Computed values

## KFeB4O6F3 [P21/c]
r2SCAN+U results
Curie Weiss temperature: -0.97 K

## RbMnFeCl5 [No. 15]
r2SCAN+U+rVV10 results
Curie Weiss temperature: -112 K

## Li7OsO6 [No. 1]
DFT-r2SCAN results
Curie Weiss temperature: -69 K

## Hf3FeRu2 [No. 123]
DFT-r2SCAN results
Curie Weiss temperature: 433 K

## CoIn2Se4 [No. 121]
r2SCAN+rVV10 results
Curie Weiss temperature: -63 K

## Co8O2(TeO6)(AsO4)2 [No. 14]
r2SCAN+U results
Curie Weiss temperature: -79 K

## Ba2CeTcO6 [Fm-3m]
DFT-r2SCAN results
Curie Weiss temperature: -222 K

## BiCrAsO6 [No. 5]
r2SCAN+U results
Curie Weiss temperature: 5.9 K

## C14H16MnN2O6 [No. 14]
r2SCAN+rVV10 results
Curie Weiss temperature: -0.32 K

## Sr2CrPaS6 [P21/c]
DFT-r2SCAN results
Curie Weiss temperature: -38 K

## Cr3Sb(PO4)4 [Pm]
r2SCAN+U results
Curie Weiss temperature: 3.6 K

## Rb3FeS3 [No. 64]
DFT-r2SCAN results
Curie Weiss temperature: -621 K